{"formula": "Na2CuH3", "sg": "Cmce", "xc": "r2SCAN with HSE06 band edges", "remark": "only lower bounds", "p-type pinning level above the valence band edge [eV]": 0.61, "n-type pinning energy below the conduction band minimum [eV]": 1.26}
{"formula": "Ag2CdGeTeSe3", "sg": "Cm", "xc": "r2SCAN+rVV10 with HSE06 band edges", "p-type pinning level above the valence band edge [eV]": 0.04, "n-type pinning energy below the conduction band minimum [eV]": 0.12}